- Zr3Ru2Si4 (C2/m), (010) surface, 4.0 Å film: HSE06 theoretical band gap 0.00 eV